Sr3CaS4 [P4/mmm] by r2SCAN+rVV10 -> F_vib(50 K) 31 meV per atom, F_vib(100 K) 28 meV per atom, F_vib(200 K) 11 meV per atom, F_vib(298 K) -18 meV per atom, F_vib(600 K) -148 meV per atom, F_vib(1000 K) -381 meV per atom
V2HfAl2Fe2MgO12 [P1] by r2SCAN+U -> maximum local moment m_max 3.85 μ_B, saturation magnetisation μ_0M_s 0.35 T, min(E_non-FM) − EFM -62 meV per magnetic atom